| crystal | space group | theory | unit cell volume (16 atoms) [Å³] |
|---|---|---|---|
| MgCdZn2S4 | Cm, No. 8 | DFT (PBEsol) | 341.2 |